Compound	Symmetry	Method	Result
tetragonal CuCaTeF	P4/nmm, tetragonal	PET-MAD-S 1.6 (machine-learned potential)	volume of the conventional unit cell (Z = 2) 151.7 Å³
tetragonal Ga4As2BiP	I-4, tetragonal	vdW-DF2	volume of the conventional unit cell (Z = 2) 440.1 Å³; volume per atom 27.50 Å³
orthorhombic CdCo2NbP3	Pmm2, orthorhombic	r2SCAN+rVV10	volume of the conventional unit cell 107.6 Å³; number of atoms in the cell 7
monoclinic Sc6TeSe4	C2/m, monoclinic	DFT (PBEsol)	volume of the conventional unit cell 469.9 Å³; number of formula units Z 2